a-SiZnOx (Si:Zn = 60:40) / r2SCAN+rVV10 (remark: a learned potential made the glass) / phonon contribution to the entropy at 300 K 2.08 k_B per atom / zero-point energy per atom 90.0 meV/atom
a-In-Zn-O (cation ratio In:Zn = 80:20) / r2SCAN+rVV10 (remark: a learned potential made the glass) / phonon contribution to the entropy at 300 K 2.72 k_B per atom / zero-point energy per atom 59.0 meV/atom
a-LaZrMgHfOx (La:Zr:Mg:Hf = 32:29:21:18) / r2SCAN+rVV10 (remark: a learned potential made the glass) / phonon contribution to the entropy at 300 K 2.54 k_B per atom / zero-point energy per atom 62.3 meV/atom
amorphous Cu90Hf10 / r2SCAN meta-GGA (remark: a learned potential made the glass; some cells are partly ordered) / phonon contribution to the entropy at 300 K 4.26 k_B per atom / zero-point energy per atom 29.4 meV/atom
amorphous La53Ti35Y12 oxide / r2SCAN+rVV10 (remark: a learned potential made the glass) / phonon contribution to the entropy at 300 K 2.69 k_B per atom / zero-point energy per atom 60.5 meV/atom
amorphous Al57Si36Y7 oxide / r2SCAN+rVV10 (remark: a learned potential made the glass) / phonon contribution to the entropy at 300 K 1.71 k_B per atom / zero-point energy per atom 94.4 meV/atom
CoFeB amorphous alloy (atomic ratio Co:Fe:B = 60:30:10) / r2SCAN meta-GGA (remark: a learned potential made the glass) / phonon contribution to the entropy at 300 K 3.30 k_B per atom / zero-point energy per atom 42.6 meV/atom
amorphous As16In8Te76 / r2SCAN+rVV10 (remark: a learned potential made the glass) / phonon contribution to the entropy at 300 K 5.99 k_B per atom / zero-point energy per atom 18.1 meV/atom
amorphous Al82Ti13Ta5 oxide / r2SCAN+rVV10 (remark: a learned potential made the glass) / phonon contribution to the entropy at 300 K 1.66 k_B per atom / zero-point energy per atom 87.7 meV/atom
Ni–Ta–Si amorphous alloy (61 at.% Ni, 6 at.% Ta and 33 at.% Si) / r2SCAN meta-GGA (remark: a learned potential made the glass; some cells are partly ordered) / phonon contribution to the entropy at 300 K 3.28 k_B per atom / zero-point energy per atom 42.8 meV/atom
a-SnAlSiInOx (Sn:Al:Si:In = 44:30:14:12) / r2SCAN+rVV10 (remark: a learned potential made the glass) / phonon contribution to the entropy at 300 K 2.08 k_B per atom / zero-point energy per atom 79.1 meV/atom
a-Si–Te–Se (48 at.% Si, 23 at.% Te and 29 at.% Se) / r2SCAN+rVV10 (remark: a learned potential made the glass) / phonon contribution to the entropy at 300 K 3.99 k_B per atom / zero-point energy per atom 41.1 meV/atom
a-Ge–As–Te (44 at.% Ge, 6 at.% As and 50 at.% Te) / r2SCAN+rVV10 (remark: a learned potential made the glass) / phonon contribution to the entropy at 300 K 5.41 k_B per atom / zero-point energy per atom 21.6 meV/atom
a-TaHfZrOx (Ta:Hf:Zr = 71:17:12) / r2SCAN+rVV10 (remark: a learned potential made the glass) / phonon contribution to the entropy at 300 K 2.43 k_B per atom / zero-point energy per atom 70.9 meV/atom
Co–Zr–Cr amorphous alloy (73 at.% Co, 20 at.% Zr and 7 at.% Cr) / r2SCAN meta-GGA (remark: a learned potential made the glass) / phonon contribution to the entropy at 300 K 3.88 k_B per atom / zero-point energy per atom 33.0 meV/atom
Fe–Ti–B amorphous alloy (62 at.% Fe, 12 at.% Ti and 26 at.% B) / r2SCAN meta-GGA (remark: a learned potential made the glass) / phonon contribution to the entropy at 300 K 2.83 k_B per atom / zero-point energy per atom 53.1 meV/atom
amorphous tin gallium oxide (Ga/(Sn+Ga) = 0.21) / r2SCAN+rVV10 (remark: a learned potential made the glass) / phonon contribution to the entropy at 300 K 2.31 k_B per atom / zero-point energy per atom 69.6 meV/atom
a-Ge–Te–Se (25 at.% Ge, 37 at.% Te and 38 at.% Se) / r2SCAN+rVV10 (remark: a learned potential made the glass) / phonon contribution to the entropy at 300 K 5.30 k_B per atom / zero-point energy per atom 24.3 meV/atom
a-Ge–Sb–Te–S (5 at.% Ge, 27 at.% Sb, 56 at.% Te and 12 at.% S) / r2SCAN+rVV10 (remark: a learned potential made the glass) / phonon contribution to the entropy at 300 K 5.75 k_B per atom / zero-point energy per atom 20.2 meV/atom
amorphous hafnium aluminum oxide (Al/(Hf+Al) = 0.11) / r2SCAN+rVV10 (remark: a learned potential made the glass) / phonon contribution to the entropy at 300 K 2.39 k_B per atom / zero-point energy per atom 69.5 meV/atom
a-Ge–Sb–Te–Se (28 at.% Ge, 27 at.% Sb, 39 at.% Te and 6 at.% Se) / r2SCAN+rVV10 (remark: a learned potential made the glass) / phonon contribution to the entropy at 300 K 5.59 k_B per atom / zero-point energy per atom 20.2 meV/atom
a-SiAlTiOx (Si:Al:Ti = 64:20:16) / r2SCAN+rVV10 (remark: a learned potential made the glass) / phonon contribution to the entropy at 300 K 1.78 k_B per atom / zero-point energy per atom 97.5 meV/atom
a-GaInZnSiOx (Ga:In:Zn:Si = 61:15:13:11) / r2SCAN+rVV10 (remark: a learned potential made the glass) / phonon contribution to the entropy at 300 K 2.36 k_B per atom / zero-point energy per atom 72.6 meV/atom
a-C:H (9 at.% H, density 2.276 g/cm³) / r2SCAN+rVV10 (remark: a learned potential made the glass) / phonon contribution to the entropy at 300 K 0.646 k_B per atom / zero-point energy per atom 177 meV/atom
amorphous Hf59Nb29Y12 oxide / r2SCAN+rVV10 (remark: a learned potential made the glass) / phonon contribution to the entropy at 300 K 2.39 k_B per atom / zero-point energy per atom 68.7 meV/atom
a-SnInSiWOx (Sn:In:Si:W = 64:17:10:9) / r2SCAN+rVV10 (remark: a learned potential made the glass) / phonon contribution to the entropy at 300 K 2.37 k_B per atom / zero-point energy per atom 71.9 meV/atom
Fe–Nb amorphous alloy (82 at.% Fe and 18 at.% Nb) / r2SCAN meta-GGA (remark: a learned potential made the glass) / phonon contribution to the entropy at 300 K 3.70 k_B per atom / zero-point energy per atom 34.9 meV/atom
a-AlScSiOx (Al:Sc:Si = 58:22:20) / r2SCAN+rVV10 (remark: a learned potential made the glass) / phonon contribution to the entropy at 300 K 1.71 k_B per atom / zero-point energy per atom 89.8 meV/atom
amorphous Si86Sr8Al6 oxide / r2SCAN+rVV10 (remark: a learned potential made the glass; the cells have voids) / phonon contribution to the entropy at 300 K 1.79 k_B per atom / zero-point energy per atom 101 meV/atom
amorphous Fe70B15Cr15 / r2SCAN meta-GGA (remark: a learned potential made the glass) / phonon contribution to the entropy at 300 K 3.16 k_B per atom / zero-point energy per atom 44.9 meV/atom
a-Si7N3 (density 2.268 g/cm³) / r2SCAN+rVV10 (remark: a learned potential made the glass) / phonon contribution to the entropy at 300 K 1.90 k_B per atom / zero-point energy per atom 81.0 meV/atom
amorphous zinc germanium tungsten oxide (Ge/(Zn+Ge+W) = 0.13, W/(Zn+Ge+W) = 0.1) / r2SCAN+rVV10 (remark: a learned potential made the glass) / phonon contribution to the entropy at 300 K 2.72 k_B per atom / zero-point energy per atom 64.0 meV/atom